First-principles data

At the DFT-r2SCAN level, Ni3Si2 in Fdd2, orthorhombic shows a mass per unit volume of 7.19 g/cc. In the lab, Ni3Si2 (orthorhombic, Cmc21) shows a density of 6.75 g/cm³.